Computed values

Mg2Ir5SiB2 (space group P4/mbm) by HSE06 + spin-orbit coupling -> thermoelectric power of the undoped crystal at 300 K with density-of-states scattering 6 μV K⁻¹, thermoelectric power of the undoped crystal at 600 K with density-of-states scattering 11 μV K⁻¹, thermoelectric power of the undoped crystal at 900 K with density-of-states scattering 13 μV K⁻¹
Ba3Ir(CN)3 (space group P63/m), free holes by r2SCAN + spin-orbit coupling (remark: The undoped crystal's own electrons and holes change the coefficient by 10 μV/K or more up to 10¹⁸ per cm³ at 600 K and up to 10¹⁹ at 900 K, and the second set's often at heavier doping and lower temperature too. Those values, of which some even have their sign reversed, hang on the gap, and on giving electrons and holes the same relaxation time. r2SCAN usually makes a gap too narrow. HSE06 gives these bands a gap of 1.15 eV) -> thermoelectric power at 600 K and a carrier density of 1e+18 cm⁻³ 574 μV K⁻¹, thermoelectric power at 600 K and a carrier density of 1e+19 cm⁻³ 531 μV K⁻¹, thermoelectric power at 600 K and a carrier density of 1e+20 cm⁻³ 334 μV K⁻¹, thermoelectric power at 600 K and a carrier density of 1e+21 cm⁻³ 132 μV K⁻¹
Pd3Au2Al2 (space group C2/m) by r2SCAN -> resistivity × MFP, worst axis 15.5 ×10⁻¹⁶ Ω m²
Rb2PbTe2 (space group P21/c) by r2SCAN+rVV10 -> atomic volume 45.0 A^3/atom
Ag4SiTe5 (space group I4) by r2SCAN+rVV10 -> small-sphere absorption in water over the 400–700 nm range 17 μm²/μm³, small-sphere absorption in water over the 700–1350 nm range 9.4 μm²/μm³
La4GaBiN (space group Cmcm) by r2SCAN+rVV10 -> nearest-neighbour La–N distance 2.35 Å, nearest-neighbour La–Ga distance 3.06 Å, nearest-neighbour La–Bi distance 3.37 Å
NaBS2(11-20) (space group R-3c), top layer Na2S, then S, from the bulk band edges by HSE06 -> valence band maximum below the vacuum level 5.08 eV
Re2MoS5Te (space group Cm) by rVV10 -> DOS within ~0.4 eV of EF 0.527 states/eV per atom, highest phonon frequency at q = 0 for the cell used in the calculation 376.5 cm^-1
Zr2SbP (space group P63/mmc), electrons by HSE06 + spin-orbit coupling -> thermoelectric power at 300 K and a carrier density of 1e+18 cm⁻³ -23 μV K⁻¹, thermoelectric power at 300 K and a carrier density of 1e+19 cm⁻³ -23 μV K⁻¹, thermoelectric power at 300 K and a carrier density of 1e+20 cm⁻³ -22 μV K⁻¹, thermoelectric power at 300 K and a carrier density of 1e+21 cm⁻³ -14 μV K⁻¹
SrBi4Fe5O15 (space group P1) by HSE06 -> largest absolute integrated magnetization in any Fe atomic sphere 3.82 Bohr magnetons, largest absolute integrated magnetization in any O atomic sphere 0.24 Bohr magnetons
Fm-3m HfC(100) on R-3c Ga2O3(01-12) by r2SCAN+rVV10 -> shortest film–substrate distance 2.21 Å, interfacial dipole shift -0.42 eV
MgAs2 (space group I4122) by PET-MAD-S 1.6 (machine-learned potential) -> lowest zone-centre optic mode frequency (negative when imaginary) 76.14 cm^-1, average κL at 300 K 6.635 W/m·K, lattice thermal conductivity perpendicular to the c axis at 300 K 5.643 W/m·K, κL,c(300 K) 8.620 W/m·K, mean κ_lat of the monoisotopic crystal at T = 300 K 6.697 W/m·K
MgInGa4 (space group Immm) by r2SCAN -> ħω_p (intraband, unscreened) 7.29 eV, lowest principal unscreened plasma frequency 5.80 eV, lowest plasmon frequency 12.88 eV, −ε′/ε″ (633 nm) 0.50, absorptance averaged over the solar spectrum in the opaque limit 24 %, VLT (10 nm film) 10 %
RuIrF6 (space group P312), at 600 K by r2SCAN -> upper cut-off frequency enclosing 50% of the integrated spectral thermal conductivity κ(ω) for 100 nm grains 70 cm^-1, upper cut-off frequency enclosing 90% of the integrated spectral thermal conductivity κ(ω) for 100 nm grains 152 cm^-1
CeRh2P2 (space group P4/nmm) by r2SCAN -> net magnetic moment μ 0.00 μ_B/atom
Sr3Zn2In (space group P4/mmm) by r2SCAN -> resistivity × MFP, worst axis 23.3 ×10⁻¹⁶ Ω m²
Na2FeO3 (space group C2/m) by r2SCAN+U -> atomic volume 10.8 A^3/atom
Hf2NbGe2 (space group P4/mbm) by r2SCAN -> Drude plasma energy ħΩ_p 3.48 eV, vF,rms 4.82 ×10⁵ m/s, electrical resistivity times electron MFP 20.5 ×10⁻¹⁶ Ω m², lowest free-carrier plasma energy 3.29 eV, ωp,max 3.58 eV, resistivity scaling figure of merit ρλ for the best axis 19.8 ×10⁻¹⁶ Ω m²
K2CdSiSe4 (space group I-4) by PBEsol+D3(BJ) (remark: doubtful: it includes the strain energy of another functional's geometry) -> formation enthalpy -0.81 eV per atom
1L-ZrNI/1L-MgAl2Se4 by r2SCAN+rVV10 with HSE06 band edges -> conduction band lineup (ZrNI measured from MgAl2Se4) -0.923 eV
Y2ZrN3 (space group P-3m1) by r2SCAN -> λ 0.42, relative contribution of the three lowest phonon branches to λ 12 %, Tc 0.94 K, superconducting critical temperature Tc (anisotropic calculation) 1.0 K, critical temperature Tc estimated with McMillan's equation 1.1 K, critical temperature Tc estimated with the Allen–Dynes equation 1.1 K
ScAsO4 (space group I41md) by DD-r2SCANH with spin-orbit coupling -> theoretical energy band gap 3.36 eV
Sr2Ir3AgGa4 (space group P-4m2) by r2SCAN -> imaginary part of the dielectric constant due to interband transitions at 0.5 eV 78, imaginary part of the dielectric constant due to interband transitions at 0.75 eV 55, imaginary part of the dielectric constant due to interband transitions at 1 eV 45, imaginary part of the dielectric constant due to interband transitions at 1.25 eV 27, imaginary part of the dielectric constant due to interband transitions at 1.5 eV 24, imaginary part of the dielectric constant due to interband transitions at 2 eV 17
MgCd2HgTe4 (space group P2/m) by PET-OMat-S (machine-learned potential) -> lowest zone-centre optic mode frequency (negative when imaginary) -44.94 cm^-1